Calculated properties

| formula | space group | functional | energy of mixing from Ca2ZnN2 and Sr2ZnN2 in the I4/mmm structure [meV/atom] |
|---|---|---|---|
| SrCa3Zn2N4 | Amm2 | DFT (LDA) | 25.18 |